DFT results

In4GaSb5 (R-3m) by GGA-PBEsol -> unit cell volume (hexagonal axes) 798.3 Å³, number of formula units Z 3